formula, space group, theory, result
ordered Al0.5Ga0.5As0.25Sb0.75, "Pmm2, no. 25", DFT (PBEsol), modulus of rigidity (Hill average) 32.19 GPa; Young's modulus (Voigt–Reuss–Hill average) 81.12 GPa; highest zone-center phonon frequency of the computed cell 332.8 cm⁻¹; energy relative to the composition-weighted average of Ga4AsSb3 and Al4AsSb3 in their Pmm2 forms 4.602 meV atom⁻¹; Voigt-Reuss-Hill Poisson ratio ν_VRH 0.260; Vickers hardness (empirical model) 4.861 GPa
Sr3Sc2O6 (strontium scandium oxide), "I4/mmm, no. 139", SevenNet-l3i5 (machine-learned potential), modulus of rigidity (Hill average) 47.45 GPa; Young's modulus (Voigt–Reuss–Hill average) 122.8 GPa; elastic constant C11 147.6 GPa; elastic constant C12 96.65 GPa; elastic constant C13 59.44 GPa; elastic constant C33 170.0 GPa
ZrTaN3, Pnma, PET-MAD-S 1.6 (machine-learned potential), modulus of rigidity (Hill average) 130.2 GPa; Young's modulus (Voigt–Reuss–Hill average) 337.8 GPa; Voigt-Reuss-Hill Poisson ratio ν_VRH 0.297; aggregate compressional wave velocity VP 6.791 km s⁻¹; transverse acoustic velocity vT in polycrystalline form 3.649 km s⁻¹; Debye temperature from elastic constants 551.0 K
La4N2S2Se, "C2/m, no. 12", PET-OMat-S (machine-learned potential), modulus of rigidity (Hill average) 29.80 GPa; Young's modulus (Voigt–Reuss–Hill average) 76.55 GPa; Voigt-Reuss-Hill Poisson ratio ν_VRH 0.284; aggregate compressional wave velocity VP 4.378 km s⁻¹; transverse acoustic velocity vT in polycrystalline form 2.403 km s⁻¹; Debye temperature from elastic constants 269.3 K
Co-Cu compound Co5Cu7, "Cmmm, no. 65", EAM (force field), modulus of rigidity (Hill average) 59.03 GPa; Young's modulus (Voigt–Reuss–Hill average) 154.0 GPa; Voigt-Reuss-Hill Poisson ratio ν_VRH 0.305; aggregate compressional wave velocity VP 4.862 km s⁻¹; transverse acoustic velocity vT in polycrystalline form 2.578 km s⁻¹; Debye temperature from elastic constants 379.8 K
Pd-Pt-Cu compound Pd2Pt2Cu, "Cmcm, no. 63", EAM (force field), modulus of rigidity (Hill average) 62.30 GPa; Young's modulus (Voigt–Reuss–Hill average) 171.1 GPa; Voigt-Reuss-Hill Poisson ratio ν_VRH 0.373; aggregate compressional wave velocity VP 4.421 km s⁻¹; transverse acoustic velocity vT in polycrystalline form 1.988 km s⁻¹; Debye temperature from elastic constants 276.7 K
Hf-Zr-Co compound HfZr2Co9, "R-3m, no. 166", MACE-MPA-0 (machine-learned potential), modulus of rigidity (Hill average) 58.49 GPa; Young's modulus (Voigt–Reuss–Hill average) 158.2 GPa; elastic constant C11 260.0 GPa; elastic constant C12 150.9 GPa; elastic constant C13 124.2 GPa; elastic constant C33 286.1 GPa
As7PSc3Y5, "R3m, no. 160", DFT (PBEsol), modulus of rigidity (Hill average) 54.34 GPa; Young's modulus (Voigt–Reuss–Hill average) 134.9 GPa; energy relative to the composition-weighted average of Y5Sc3As8 and Y5Sc3P8 in their R-3m forms 4.746 meV atom⁻¹; Voigt-Reuss-Hill Poisson ratio ν_VRH 0.241; aggregate compressional wave velocity VP 5.469 km s⁻¹; transverse acoustic velocity vT in polycrystalline form 3.193 km s⁻¹
ordered Cd0.5Hg0.5Se0.5Te0.5, "P4/nmm, no. 129", PET-MAD-S 1.6 (machine-learned potential), modulus of rigidity (Hill average) 22.99 GPa; Young's modulus (Voigt–Reuss–Hill average) 59.93 GPa; elastic constant C11 93.75 GPa; elastic constant C12 45.92 GPa; elastic constant C13 30.97 GPa; elastic constant C33 65.79 GPa
Zr6RuTe2 (zirconium ruthenium telluride), "P-62m, no. 189", PET-OMat-S (machine-learned potential), modulus of rigidity (Hill average) 37.71 GPa; Young's modulus (Voigt–Reuss–Hill average) 100.9 GPa; elastic constant C11 147.9 GPa; elastic constant C12 71.74 GPa; elastic constant C13 90.98 GPa; elastic constant C33 127.8 GPa
Na2TlFeO4 (sodium thallium iron oxide), "P2/m, no. 10", MACE-MPA-0 (machine-learned potential), modulus of rigidity (Hill average) 45.77 GPa; Young's modulus (Voigt–Reuss–Hill average) 117.5 GPa; Voigt-Reuss-Hill Poisson ratio ν_VRH 0.284; aggregate compressional wave velocity VP 4.992 km s⁻¹; transverse acoustic velocity vT in polycrystalline form 2.742 km s⁻¹; Debye temperature from elastic constants 390.8 K
W-Ta-Ag compound WTa5Ag2, "P-4m2, no. 115", MACE-MPA-0 (machine-learned potential), modulus of rigidity (Hill average) 59.96 GPa; Young's modulus (Voigt–Reuss–Hill average) 160.2 GPa; elastic constant C11 272.7 GPa; elastic constant C12 97.70 GPa; elastic constant C13 106.3 GPa; elastic constant C33 303.8 GPa